Simulation summary

Crystal & Functional & Remark & Work of interfacial separation [J m⁻²] \\
\hline
P42/mnm TaO2(100) on Cm AlGa3N4(010) [wurtzite (11-20)] & r2SCAN+rVV10 & this method failed a lab check: work of separation & 2.61 \\